Computed values

Calculations on the potassium calcium arsenide KCaAs (No. 216) with DFT-HSE06 yield a calculated least direct gap of 2.26 eV. With PBEsol, harmonic, we obtain for the calcium lanthanum technetium silicide CaLaTc₄Si₄ (No. 123) a lowest optical phonon at Γ (negative if imaginary) by PBEsol of 88 cm⁻¹, a highest phonon at Γ without the LO shift by PBEsol of 396 cm⁻¹, a lowest phonon among the waves that double the cell (negative if imaginary) by PBEsol of 44 cm⁻¹, a most imaginary phonon (negative, or 0 if there is none) by PBEsol of 0 cm⁻¹, a top of the phonon spectrum by PBEsol of 396 cm⁻¹ and a mean phonon frequency by PBEsol of 224 cm⁻¹.